Computed values

Within r²SCAN and r²SCAN+rVV10, POF (P21) (remark: signs depend on the cell's orientation) is found to have an electro-optical coefficient r12 of -0.94 pm/V and an electro-optical coefficient r61 of -0.33 pm/V.

ordered CuIn0.5Al0.5Se1.5S0.5 (P1) was studied in DFT (r2SCAN) (remark: signs depend on the cell's orientation), where its electro-optical coefficient r33 equals 0.29 pm/V, its electro-optical coefficient r32 equals 0.28 pm/V, its electro-optical coefficient r21 equals -0.21 pm/V, its electro-optical coefficient r62 equals -0.20 pm/V, its electro-optical coefficient r12 equals -0.17 pm/V and its electro-optical coefficient r61 equals -0.05 pm/V.